{"compound": "rhombohedral Ag₃AsO₄", "space_group": "R3c", "method": "PBEsol", "conventional cell volume (hexagonal axes, Z = 6) [Å³]": 681.2, "volume per atom [Å³]": 14.19}
{"compound": "monoclinic Ac₂Lu₂Te₃S₃", "space_group": "Cm", "method": "HSE06", "conventional cell volume [Å³]": 590.6, "number of formula units Z": 2}
{"compound": "FrIBr", "space_group": "I4/mmm", "method": "r2SCAN", "conventional cell volume (Z = 4) [Å³]": 628.6, "volume per atom [Å³]": 52.38}
{"compound": "C2H6P2S6", "space_group": "P21/c", "method": "r2SCAN+rVV10", "conventional cell volume [Å³]": 502.1, "number of formula units Z": 2, "volume per atom [Å³]": 15.69}
{"compound": "rhombohedral KYO₂", "space_group": "R3̄m", "method": "PBEsol", "conventional cell volume (hexagonal axes) [Å³]": 188.9, "number of formula units Z": 3}
{"compound": "orthorhombic In₆NP₅", "space_group": "Pmm2", "method": "PET-OMat-S (machine-learned potential)", "conventional cell volume (12 atoms) [Å³]": 293.3}
{"compound": "rhombohedral La₂Ag₅Al", "space_group": "R3̄m", "method": "PET-OMat-S (machine-learned potential)", "conventional cell volume (hexagonal axes, 24 atoms) [Å³]": 546.5}
{"compound": "tetragonal NiSiP₂", "space_group": "P4̄m2", "method": "PET-OMat-S (machine-learned potential)", "conventional cell volume (4 atoms) [Å³]": 68.01}
{"compound": "triclinic Cu₂TlAlS₃Se", "space_group": "P1", "method": "r2SCAN+D3(BJ)+SOC", "conventional cell volume (8 atoms) [Å³]": 164.9, "volume per atom [Å³]": 20.61}
{"compound": "cubic AgNi₄Sn", "space_group": "F4̄3m", "method": "rMS-RPBEl", "conventional cell volume (Z = 4) [Å³]": 315.3}
{"compound": "tetragonal Cs₂CoO₂", "space_group": "I4/mmm", "method": "r2SCAN+rVV10", "conventional cell volume (10 atoms) [Å³]": 259.6}
{"compound": "orthorhombic SrNb₃O₆", "space_group": "Immm", "method": "r2SCAN", "conventional cell volume (40 atoms) [Å³]": 505.2}
{"compound": "orthorhombic NaCuIn₂Se₄", "space_group": "Fmm2", "method": "PBEsol+D3(BJ)", "conventional cell volume (32 atoms) [Å³]": 827.7}
{"compound": "trigonal Si₂CGe", "space_group": "P3m1", "method": "PBEsol", "conventional cell volume (8 atoms) [Å³]": 121.4}
{"compound": "tetragonal WRh₈", "space_group": "I4/mmm", "method": "PBEsol", "conventional cell volume [Å³]": 246.6, "number of atoms in the cell": 18}
{"compound": "trigonal ordered Sc₀.₅Al₀.₅N", "space_group": "P3m1", "method": "PBEsol", "conventional cell volume (4 atoms) [Å³]": 48.94}
{"compound": "Ge2HfN4", "space_group": "Pm", "method": "PET-OMat-S (machine-learned potential)", "conventional cell volume [Å³]": 198.3, "number of atoms in the cell": 14}
{"compound": "orthorhombic CdGa₄Sb₄Te", "space_group": "Imm2", "method": "r2SCAN+rVV10", "conventional cell volume (Z = 2) [Å³]": 591.6, "volume per atom [Å³]": 29.58}
{"compound": "trigonal Cs₃TlMn₂Br₉", "space_group": "P3̄m1", "method": "r2SCAN+U+rVV10", "conventional cell volume [Å³]": 497.8, "number of atoms in the cell": 15, "volume per atom [Å³]": 33.19}
{"compound": "Mg4SnSiO8", "space_group": "P3m1", "method": "MACE-MPA-0 (machine-learned potential)", "conventional cell volume [Å³]": 164.5, "number of formula units Z": 1, "volume per atom [Å³]": 11.75}
{"compound": "monoclinic TaNbI₆Br₂", "space_group": "C2", "method": "r2SCAN+D3(BJ)", "conventional cell volume [Å³]": 693.6, "number of formula units Z": 2, "volume per atom [Å³]": 34.68}
{"compound": "orthorhombic TaMo₂N₄", "space_group": "Pmma", "method": "r2SCAN", "conventional cell volume [Å³]": 155.3, "number of formula units Z": 2}
{"compound": "antifluorite Mg₂Sn", "space_group": "Fm3̄m", "method": "PBEsol", "conventional cell volume (Z = 4) [Å³]": 307.0}
{"compound": "orthorhombic Sc₃Hf", "space_group": "Pmmn", "method": "r2SCAN", "conventional cell volume [Å³]": 191.1, "number of atoms in the cell": 8}